Compound	Space group	Case	Method	Surface energy γ [J m⁻²]
RhSbS	P2_13, cubic	(201)-oriented surface	r2SCAN	1.34
dysprosium chromate	I4_1/amd, tetragonal	(110)-oriented surface, terminated by 2 O over DyCr	r2SCAN	0.83
Zr4N	Cmce, orthorhombic	(110)-oriented surface, terminated by half a layer of N over 2 Zr	r2SCAN	2.06
SrNbO3	Imma, orthorhombic	(101)-oriented surface	r2SCAN	1.31